Cr₂V₂C₃ (space group #63)
functional: r2SCAN
unit-cell volume: 262.6 Å³
number of formula units Z: 4

RuP4H4 (space group C2/c)
functional: r2SCAN
conventional cell volume (36 atoms): 450.0 Å³

MgHg2S3 (space group Immm)
functional: LDA
conventional cell volume (Z = 2): 228.6 Å³

CsCl-type TlI (space group Pm-3m)
functional: vdW-DF-cx
cell volume: 71.72 Å³
number of formula units Z: 1

Hf₅ZrN₆ (space group #12)
functional: PBEsol
volume of the conventional unit cell (24 atoms): 276.2 Å³

ZnAu₂Sc₃ (space group #123)
functional: MACE-MPA-0 (machine-learned potential)
unit cell volume: 116.4 Å³
number of formula units Z: 1

Ti₃NbC₄ (space group #47)
functional: GFN1-xTB (tight binding)
conventional cell volume: 74.76 Å³
number of atoms in the cell: 8
volume per atom: 9.345 Å³

InAlSc₂ (space group #225)
functional: HSE06
unit-cell volume: 333.5 Å³
number of formula units Z: 4